Calculated properties

We ran r2SCAN meta-GGA on a (223)-oriented surface of Cs2AuBi (space group Cmcm, No. 63) and found that its surface energy σ is 0.20 J/m^2.
When the (0001) surface of NiGe (space group P63/mmc) (ending in half a plane of Ni over Ge) is calculated with r2SCAN meta-GGA, the surface energy σ is 2.04 J/m^2.
When the (100) surface of Pt2SeS (space group P-4m2) is calculated with r2SCAN meta-GGA, the surface energy σ is 0.95 J/m^2.
We ran r2SCAN meta-GGA on the (10-11) surface of Re2B (space group P63/mmc) and found that its surface energy σ is 3.47 J/m^2.